Ag<sub>2</sub>BaSb<sub>2</sub>Sn [P-3m1, #164] by HSE06 hybrid DFT => computed band gap with spin-orbit coupling 0.00 eV
CoIr<sub>3</sub> [Pmm2, #25] by r2SCAN meta-GGA => computed band gap with spin-orbit coupling 0.00 eV
CuInS<sub>16</sub>Zn<sub>14</sub> [I-42m, #121] by r²SCANh => computed band gap with spin-orbit coupling 2.25 eV, density 4.21 g/cm³, energy above competing phases 13 meV/atom
LaPtAg [Pnma] by r2SCAN meta-GGA => computed band gap with spin-orbit coupling 0.00 eV
Ag1.5Cu0.5CdSiS4 [Pmn21], random alloy by HSE06 hybrid DFT => computed band gap with spin-orbit coupling 2.20 eV, computed gap bowing 0.17 eV
Pd4Pt4Sn [I4/mmm] by r2SCAN meta-GGA => computed band gap with spin-orbit coupling 0.00 eV
Sb16Se3 [R-3m] by r²SCAN+rVV10 => computed band gap with spin-orbit coupling 0.00 eV
P<sub>2</sub>SSe<sub>3</sub>Sn<sub>6</sub> [C2/m, #12] by HSE06 hybrid DFT => computed band gap with spin-orbit coupling 0.00 eV
SrPdSn [C2/m] by r2SCAN meta-GGA => computed band gap with spin-orbit coupling 0.00 eV
Ag<sub>5</sub>AuCa<sub>6</sub> [Cmmm, #65] by r2SCAN meta-GGA => computed band gap with spin-orbit coupling 0.00 eV
InNp<sub>2</sub>Rh<sub>2</sub> [P4/mbm, #127] by r2SCAN meta-GGA => computed band gap with spin-orbit coupling 0.00 eV
GeIrS<sub>3</sub> [P2<sub>1</sub>/m, #11] by HSE06 hybrid DFT => computed band gap with spin-orbit coupling 0.00 eV
CuAlSe<sub>1.25</sub>S<sub>0.75</sub> [I-42d, #122], random solid solution by HSE06 hybrid DFT => computed band gap with spin-orbit coupling 2.56 eV, computed gap bowing 0.17 eV
AuBa<sub>3</sub>Ga [Fmmm, #69] by r2SCAN meta-GGA => computed band gap with spin-orbit coupling 0.00 eV
MgGe0.875Si0.125As2 [I-42d], random alloy by HSE06 hybrid DFT => computed band gap with spin-orbit coupling 1.55 eV
PdSbTe [P2<sub>1</sub>/c, #14] by r²SCAN+rVV10 => computed band gap with spin-orbit coupling 0.00 eV; vs lab value: PdSbTe (cobaltite type): band gap 0 eV (a metal, no gap)
AgBi<sub>16</sub>InLu<sub>14</sub>O<sub>48</sub> [P1, #1] by r²SCANh => computed band gap with spin-orbit coupling 1.83 eV, density 9.19 g/cm³, energy above competing phases 59 meV/atom
Au<sub>4</sub>KSn<sub>2</sub> [I-4c2, #120] by r2SCAN meta-GGA => computed band gap with spin-orbit coupling 0.00 eV
AlMg<sub>30</sub>O<sub>32</sub>Sn [P4/mmm, #123] by HSE06 hybrid DFT => computed band gap with spin-orbit coupling 1.18 eV
Au<sub>2</sub>Sn<sub>2</sub>Zn [P2<sub>1</sub>/m, #11] by r2SCAN meta-GGA => computed band gap with spin-orbit coupling 0.00 eV
AlNi<sub>4</sub>SbZr<sub>2</sub> [P-3m1, #164] by r2SCAN meta-GGA => computed band gap with spin-orbit coupling 0.00 eV
MgS<sub>0.756</sub>Se<sub>0.244</sub> [F-43m, #216], random solid solution by HSE06 hybrid DFT => computed band gap with spin-orbit coupling 4.10 eV, computed gap bowing 0.98 eV, bowing with spin-orbit coupling 1.09 eV
AuHfZr [I4mm, #107] by r2SCAN meta-GGA => computed band gap with spin-orbit coupling 0.00 eV
RhSnZr [P-62m, #189] by r2SCAN meta-GGA => computed band gap with spin-orbit coupling 0.00 eV